DFT results

When TiAg2 in P6/mmm is calculated with PBEsol+SOC (remark: doubtful: it includes the strain energy of another functional's geometry), the energy difference ΔE with respect to the P4/nmm phase is 84.50 meV per atom.